DFT results

Boltzmann equation in the hybrid HSE06 run on K2NaInSb2 in Cmce finished: wave-like tunneling fraction of κL at 300 K from the Boltzmann transport equation with HSE06 = 10.56 %, κph anisotropy ratio (max/min, 300 K, HSE06-BTE) = 2.20, smallest principal value of the HSE06 BTE lattice thermal conductivity tensor at 300 K = 0.68 W/mK, average frequency-normalised phonon broadening at 300 K at the HSE06 level = 2.0 %, average lattice thermal conductivity at 300 K (HSE06) = 1.2 W/mK
Boltzmann equation in the hybrid HSE06 run on ilmenite cadmium metastannate in R-3 finished: wave-like tunneling fraction of κL at 300 K from the Boltzmann transport equation with HSE06 = 3.44 %, κph anisotropy ratio (max/min, 300 K, HSE06-BTE) = 1.45, smallest principal value of the HSE06 BTE lattice thermal conductivity tensor at 300 K = 5.75 W/mK, average frequency-normalised phonon broadening at 300 K at the HSE06 level = 1.8 %, average lattice thermal conductivity at 300 K (HSE06) = 7.47 W/mK
Boltzmann equation in the hybrid HSE06 run on Li2HfWO6 in R3 finished: wave-like tunneling fraction of κL at 300 K from the Boltzmann transport equation with HSE06 = 10.43 %, κph anisotropy ratio (max/min, 300 K, HSE06-BTE) = 1.27, smallest principal value of the HSE06 BTE lattice thermal conductivity tensor at 300 K = 3.92 W/mK, average frequency-normalised phonon broadening at 300 K at the HSE06 level = 3.7 %, average lattice thermal conductivity at 300 K (HSE06) = 4.27 W/mK